DFT results

r2SCAN run on Hf2Ti3Si4 (P4_12_12), (101) slab finished: work function φ = 4.53 eV
HSE06 + SOC run on SiO2 (P6322), holes finished: (PF/τ)_max (300 K) = 19 ×10¹⁰ W/(m K² s)
optPBE-vdW run on BeCdSeTe (Pmm2), +1% biaxial strain in the (100) plane finished: min. optical phonon freq. at Γ (imag. as negative) = 63.49 cm^-1
r2SCAN run on RhPd2PtSn2 (Pmc2_1) finished: L* value = 79, a* = 2, CIE 1976 b* coordinate = 6, metric chroma C*ab = 6
HSE06 run on Ca2Pt3Si (P6_3/mmc) finished: calculated band gap Eg = 0.00 eV
r2SCAN run on MnTi7O16 (Pmm2) finished: average volume per atom = 11.2 A^3/atom
r2SCAN run on TiVW14 (Cmmm) finished: real permittivity ε′ at 633 nm = -1.1, Im(ε) at 633 nm = 25
rVV10 run on Ca2Al2S2Se3 (P-3m1) finished: stiffness matrix element C13 = 19.39 GPa, stiffness matrix element C33 = 56.19 GPa, stiffness matrix element C44 = 13.67 GPa, Poisson's ratio (Voigt–Reuss–Hill average) = 0.284
r2SCAN run on PdInGa5 (P4/mmm) finished: ε2 at 0.5 eV excluding the intraband (Drude) term = 119, ε2 at 0.75 eV excluding the intraband (Drude) term = 135, ε2 at 1 eV excluding the intraband (Drude) term = 79, ε2 at 1.25 eV excluding the intraband (Drude) term = 47, ε2 at 1.5 eV excluding the intraband (Drude) term = 34, ε2 at 2 eV excluding the intraband (Drude) term = 20
r2SCAN+DMFT at 600 K with a fixed double counting, paramagnetic run on TlNbSe2 (P-6m2), double counting: fixed, bands: r2scan, kelvin: 600 finished: DMFT gap in the paramagnetic phase = 0.0 eV, DMFT quasiparticle mass enhancement m*/mb = 1.12, γ per formula unit (DMFT) = 5.5 mJ/(mol K²), long-lived local magnetic moment (DMFT) = 0.19 μ_B, equal-time local moment from DMFT = 1.69 μ_B
PBEsol run on WCo (Pmma) finished: average volume per atom = 12.7 A^3/atom
r2SCAN run on YSc5Zn4 (P4/mmm) finished: plasma energy = 3.00 eV, square root of the mean-square Fermi velocity = 2.79 ×10⁵ m/s, figure of merit ρ0λ = 16.4 ×10⁻¹⁶ Ω m², smallest principal plasma frequency = 2.24 eV, ħω_p (max) = 3.32 eV, electrical resistivity times electron mean free path (ρ·λ) for transport along the best axis = 14.1 ×10⁻¹⁶ Ω m²
PBEsol+DMFT run on NbSi4C5 (I-4m2) finished: largest persistent d-electron local moment in the paramagnet = 0.172 μ_B, maximum equal-time d-shell moment = 1.652 μ_B, quasiparticle mass enhancement 1/Z = 1.091
r2SCAN run on Ti2Fe3Si4 (Cmce) finished: mean Bader charge on titanium atoms = 1.40 e, mean Bader charge on iron atoms = -0.53 e, mean Bader charge on silicon atoms = -0.31 e
HSE06 + SOC run on Li2CdGeO4 (Pmn2_1), holes in the valence band finished: thermopower at 600 K for a doping level of 1e+18 cm⁻³ = 820 μV/K, thermopower at 600 K for a doping level of 1e+19 cm⁻³ = 622 μV/K, thermopower at 600 K for a doping level of 1e+20 cm⁻³ = 424 μV/K, thermopower at 600 K for a doping level of 1e+21 cm⁻³ = 230 μV/K
r2SCAN+U+rVV10 run on CsTiI3 (C2/c) finished: B/G = 2.79, compressional wave velocity = 2.22 km s⁻¹, shear wave velocity = 1.09 km s⁻¹, average sound speed v_avg = 1.23 km s⁻¹, Debye temperature = 107 K, minimum lattice thermal conductivity κ_min = 0.21 W/m·K
r2SCAN+U run on Mg2ZnNiO4 (P2/m) finished: net magnetization = 0.00 μ_B/atom
PET-MAD-S 1.6 (machine-learned potential) run on Cu2HgSnS2Te2 (Fmm2) finished: modulus of rigidity (Hill average) = 12.30 GPa, VRH Young's modulus = 34.37 GPa, Poisson's ratio (Voigt–Reuss–Hill average) = 0.397, longitudinal wave speed cL in a polycrystal = 3.409 km s⁻¹, aggregate shear-wave velocity VS = 1.408 km s⁻¹, elastic-constant Debye temperature TD = 160.9 K
r2SCAN+U run on Cr6O11 (P-1) finished: volume magnetization μ0M = 1.00 T, spin polarisation P(EF) = 100 %
r2SCAN run on beta-antimony tetroxide (C2/c) finished: mh* at 14° from [10−1] = 0.82 m_e, mh* at 29° from [101] = 4.3 m_e, mh* (∥ b) = 6.4 m_e
r2SCAN+rVV10 run on cubic Mo (110)/cubic YAg (110) finished: ideal work of separation (W_sep) = 3.30 J m⁻², shortest film–substrate distance = 2.88 Å, work function difference (Mo minus YAg) = 1.38 eV
vdW-DF-cx run on La2Rh2Pd, film with its surfaces parallel to the (100) planes, about 9 Å thick (on the ordered crystal's own axes) finished: calculated band gap Eg = 0.00 eV
r2SCAN+U run on NiPtO3 (R3c), (11-20) slab, on: cation (remark: with the H2O split) finished: adsorption energy for H2O bound to a cationic metal or metalloid centre = -2.55 eV, adsorption energy difference (H2O minus NH3) at a metal or metalloid cation site = -0.07 eV
r2SCAN+rVV10 run on Fm-3m ZrN(100) on F-43m BeSe(100) finished: shortest film–substrate distance = 1.64 Å, interface dipole potential = -1.89 eV